Simulation summary

Calculations on CdMn2O6Sn in R3 with DFT-r2SCAN yield a magnetic moment of 8.0 μB per formula unit.